[r2SCAN meta-GGA] NbAs (niobium arsenide) [I4₁md, tetragonal]: cell volume (Z = 4) = 140.6 Å³, volume per atom = 17.57 Å³
[GGA-PBEsol] AuSbSe₂ [P3m1, trigonal]: cell volume = 114.0 Å³, number of atoms in the cell = 4
[r2SCAN meta-GGA] NaNdPdO3 [C2/m]: cell volume (24 atoms) = 331.0 Å³
[HSE06 hybrid DFT] AgPt₂Se₃ (silver platinum selenide) [P3̄m1, trigonal]: cell volume (Z = 2) = 253.2 Å³, volume per atom = 21.10 Å³